Calculated properties

| Crystal | Symmetry | Functional | Total spin moment [μB per formula unit] |
|---|---|---|---|
| rhombohedral BaPb₂Bi₂ | R3̄m | r2SCAN+rVV10 | 0.00 |